Task: estimate the r2SCAN, quasi-harmonic to first order result for orthorhombic UFeAl2 in Cmcm, #63.
Answer: mean linear thermal expansion at 300 K by r2SCAN 10.95 10⁻⁶/K, mean linear thermal expansion from 300 to 1000 K by r2SCAN 11.7 10⁻⁶/K, mean Grüneisen parameter at 300 K by r2SCAN 1.46 and thermal pressure coefficient at 300 K by r2SCAN 3.28 MPa/K